Calculated properties

[r2SCAN+rVV10 with HSE06 band edges] K3AlP2 (P-1), Al on P's site, site 2i at 0.5 0.83 0.32: PL FWHM (300 K, hole capture, initial charge -1) = 0.31 eV
[r²SCAN] Sr2BN2Br (R-3m): ε∞ = 3.37, ionic contribution to the dielectric constant = 3.98, index of refraction = 1.83, optical anisotropy Δn = 0.080, below-gap reflectance = 0.087, clamped-ion polarisability = 13.7 Å³ per formula unit
[r²SCAN] Hf3RuPd2 (P4/mmm, no. 123): Hf–Ru nearest-neighbor distance = 2.80 angstrom, Hf–Pd nearest-neighbor distance = 2.81 angstrom
[HSE06 + spin-orbit coupling] Al0.4375Ga0.5625As/GaAs0.625P0.375 on GaAs(110): conduction band discontinuity ΔEc (positive if higher in GaAs0.625P0.375) = -0.242 eV, valence band discontinuity ΔEv (positive if higher in Al0.4375Ga0.5625As) = -0.131 eV, theoretical band gap Eg of Al0.4375Ga0.5625As = 1.921 eV, theoretical band gap Eg of GaAs0.625P0.375 = 1.548 eV